Simulation summary

Compound, Method, Remark, Result
TaAs₂(201̄) grown on ferroelectric orthorhombic HfO₂(100), r²SCAN+rVV10, this method failed a lab check: work of separation, work of separation W_sep 1.28 J/m2
AlP(110) grown on Rb₂S₅(001), r²SCAN+rVV10, -, work of separation W_sep 0.40 J/m2; shortest nearest-neighbor distance across the interface 2.38 Å; interface dipole 1.61 eV
I-42m Zr3GeO8(001) on F-43m BAs(110), r²SCAN+rVV10, -, work of separation W_sep 0.858 J/m2; shortest nearest-neighbor distance across the interface 1.45 Å; interface dipole -0.654 eV
TlBiTe₂(101̄4) grown on SnF₄(001), r²SCAN+rVV10, -, work of separation W_sep 0.32 J/m2; shortest nearest-neighbor distance across the interface 2.97 Å; interface dipole -2.25 eV
bilayer MgAl2Se4, r²SCAN+rVV10, this method failed a lab check: work of separation, ideal work of separation 0.235 J/m2
Pd₂₀Te₇(101̄1) grown on CaNb₂O₄(010), r²SCAN+rVV10, this method failed a lab check: work of separation, work of separation W_sep 1.56 J/m2
Mg₂NF(001) grown on InSb(100), r²SCAN+rVV10, -, work of separation W_sep 0.627 J/m2; shortest nearest-neighbor distance across the interface 2.29 Å; interface dipole -1.40 eV
V(110) on MgAl2O4(001) (spinel structure), r²SCAN+rVV10, this method failed a lab check: a work of adhesion's change between two substrates, work of separation W_sep 1.23 J/m2; work of adhesion (capped at twice the metal surface energy) 1.23 J/m2; θ_c 125 deg
LuPd(100) grown on Ba₅Sb₄(001), r²SCAN+rVV10, this method failed a lab check: work of separation, work of separation W_sep 1.26 J/m2
ZrAl₃(001) grown on LaZn(110), r²SCAN+rVV10, -, work of separation W_sep 2.29 J/m2; shortest nearest-neighbor distance across the interface 2.58 Å; work function of ZrAl₃ minus that of LaZn 1.13 eV
P21/m TaSe3(001) on P4132 Mo3Al2C(110), r²SCAN+rVV10, -, work of separation W_sep 1.88 J/m2; shortest nearest-neighbor distance across the interface 2.43 Å; work function of TaSe₃ minus that of Mo₃Al₂C 1.47 eV
Fm-3m BaTe(100) on Ia-3 Lu2O3(110), r²SCAN+rVV10, -, work of separation W_sep 0.993 J/m2; shortest nearest-neighbor distance across the interface 2.63 Å; interface dipole 0.791 eV